Computed values

Crystal, Space group, Functional, Result
In2Cu, "Fm-3m, No. 225", DFT-PBEsol, volume of the conventional unit cell 245.4 Å³; number of atoms in the cell 12; volume per atom 20.45 Å³
Ce2TeSe3, "Pma2, No. 28", r2SCAN+rVV10, volume of the conventional unit cell 318.5 Å³; number of atoms in the cell 12